Simulation summary

Compound	Symmetry	Functional	Result
Ni6PtGa	P4/mmm, no. 123	PBEsol	shear modulus 83 GPa; Young's modulus 220 GPa
Ag8Zn4Bi	I4/mmm, no. 139	r2SCAN	shear modulus 27.2 GPa; Young's modulus 74.6 GPa; Poisson ratio 0.37; density 9.76 g/cm³; hydrostatic bulk modulus 95.0 GPa; universal anisotropy index 0.16